optB88-vdW predicts that AlZnPt2 [P4/mmm] has a unit-cell volume of 58.86 Å³ and a number of atoms in the cell of 4.

BEEF-vdW predicts that Al3Zr2 [Fdd2] has a unit-cell volume of 749.3 Å³, a number of formula units Z of 8 and a volume per atom of 18.73 Å³.

DFT (r2SCAN) predicts that PdLi2Cl4 [Cmce] has a unit-cell volume (Z = 4) of 553.0 Å³.

optB88-vdW gives MgGeSb2O8 [C2/m] a unit-cell volume of 303.6 Å³, a number of formula units Z of 2 and a volume per atom of 12.65 Å³.

DFT (r2SCAN) gives In2PBi [R3m] a unit-cell volume (hexagonal axes, 12 atoms) of 380.5 Å³.

DFT (LDA) gives CaCl2 [Fm-3m] a unit-cell volume (Z = 4) of 278.3 Å³ and a volume per atom of 23.19 Å³.

DFT (r2SCAN) gives WTiBa2O6 [Fm-3m] a unit-cell volume of 521.2 Å³ and a number of formula units Z of 4.

hybrid DFT (HSE06) gives Al5PtTaTi [Pmm2] a unit-cell volume (Z = 1) of 124.6 Å³.

r2SCAN+rVV10 predicts that Fe2HgSe4 [I-42m] has a unit-cell volume (14 atoms) of 340.2 Å³ and a volume per atom of 24.30 Å³.

HSE12 gives Rb2AlH5 [P4/mmm] a unit-cell volume (Z = 1) of 138.6 Å³.

DFT-PBEsol gives AlAuMn6C2 [P4/mmm] a unit-cell volume of 111.1 Å³ and a number of atoms in the cell of 10.

MS-B86bl gives Zn2NbGe [P4/mmm] a unit-cell volume (4 atoms) of 60.94 Å³ and a volume per atom of 15.23 Å³.

DFT-PBEsol gives Rh4MnZr5 [P4/mmm] a unit-cell volume of 168.7 Å³ and a number of atoms in the cell of 10.

SevenNet-0 (machine-learned potential) predicts that Ge3ZrSn2O9 [P-3m1] has a unit-cell volume (Z = 1) of 216.7 Å³.

optB86b-vdW predicts that Al2P [P-3m1] has a unit-cell volume of 103.1 Å³ and a number of formula units Z of 2.

MACE-MPA-0 (machine-learned potential) gives Al12Ta [Im-3] a unit-cell volume of 437.7 Å³, a number of atoms in the cell of 26 and a volume per atom of 16.83 Å³.

DFT-PBEsol predicts that VAuS2 [R-3m] has a unit-cell volume (hexagonal axes, Z = 3) of 194.0 Å³.

hybrid DFT (HSE06) predicts that InCdIr4Sr4Si2 [I4mm] has a unit-cell volume of 589.0 Å³ and a number of formula units Z of 2.

DFT (r2SCAN) predicts that RuGeSi [P4/nmm] has a unit-cell volume (6 atoms) of 90.87 Å³.

r2SCAN+U gives CoCuAc2O6 [C2/m] a unit-cell volume (Z = 2) of 243.4 Å³ and a volume per atom of 12.17 Å³.

DFT (r2SCAN) gives Co2YGe2 [I4/mmm] a unit-cell volume (Z = 2) of 155.2 Å³.

r2SCAN+U gives Nb4Mn6MgO18 [P3] a unit-cell volume of 341.9 Å³, a number of formula units Z of 1 and a volume per atom of 11.79 Å³.

DFT (r2SCAN) predicts that Ti2ZnBaN4 [Pc] has a unit-cell volume (32 atoms) of 441.0 Å³ and a volume per atom of 13.78 Å³.

DFT-PBEsol predicts that Fe2LaAsN [Cmcm] has a unit-cell volume of 279.0 Å³, a number of atoms in the cell of 20 and a volume per atom of 13.95 Å³.

PET-MAD-S 1.6 (machine-learned potential) predicts that Al2Cu2PtIrTa2 [P-4m2] has a unit-cell volume (8 atoms) of 118.8 Å³.

DFT (r2SCAN) gives Cs12C2Te5 [P-62m] a unit-cell volume (19 atoms) of 931.0 Å³ and a volume per atom of 49.00 Å³.

DFT (r2SCAN) predicts that Zn8ZrSc2 [Immm] has a unit-cell volume (Z = 2) of 357.9 Å³.

DFT (r2SCAN) gives Zr3N2 [Immm] a unit-cell volume of 146.5 Å³ and a number of formula units Z of 2.

DFT (r2SCAN) predicts that Y2La2Ca3 [Cmmm] has a unit-cell volume (14 atoms) of 542.8 Å³ and a volume per atom of 38.77 Å³.

r2SCAN+rVV10 predicts that NiCuNaF6 [R-3] has a unit-cell volume (hexagonal axes, 54 atoms) of 627.5 Å³ and a volume per atom of 11.62 Å³.

PET-OMat-S+D3(BJ) (machine-learned potential) gives KGeP [P3m1] a unit-cell volume (3 atoms) of 74.33 Å³.

BEEF-vdW gives L12 Pt3Co a unit-cell volume of 60.04 Å³ and a number of atoms in the cell of 4.